Calculated properties

GaCdIBr4 (C2/m); r2SCAN+rVV10; Vzz(I): -48.2 ×10²¹ V/m²; I quadrupolar asymmetry parameter ηQ: 0.25; absolute value of eQV_zz/h at the iodine nucleus: 802 MHz; highest nuclear quadrupole resonance frequency of iodine: 238 MHz
InZnIr2 (P4/mmm); r2SCAN; interband ε2 at 0.5 eV: 24; interband ε2 at 0.75 eV: 20; interband ε2 at 1 eV: 13; interband ε2 at 1.25 eV: 13; interband ε2 at 1.5 eV: 16; interband ε2 at 2 eV: 16
Cs2Co(SO4)2·6H2O (P21/c); HSE06; theoretical minimum direct energy gap: 5.11 eV
IrRu5V2 (Amm2), Ru-99 Moessbauer spectrometry; r2SCAN; mean IS (vs. metallic Ru): 0.05 mm/s